Simulation summary

ZrFeCo (Imma) by r2SCAN meta-GGA -> volume of the conventional unit cell 173.4 Å³, number of atoms in the cell 12
AlWCN (P3m1) by LAK -> unit cell volume 48.03 Å³, number of atoms in the cell 4